DFT results

At the r2SCAN level, La2Co2Ni2P3 (space group I-4m2) shows a unit cell volume (Z = 2) of 292.3 Å³.

At the PBEsol level, Tl3SeF (space group P21/m) shows a cell volume V of 270.1 Å³ and a number of formula units Z of 2.